NdPdAs in P63/mmc; r2SCAN (remark: 4f moments left out); magnetic moment per formula unit 0.00 μB
Ge3S5 in P21; r2SCAN+rVV10; total magnetic moment 0.00 μB per formula unit
ScMo2B4 (scandium molybdenum boride) in #71; PBEsol; net moment per formula unit 0.00 μB
Ti8In3O4Te8 in #123; r2SCAN; net moment 0.00 μB/formula unit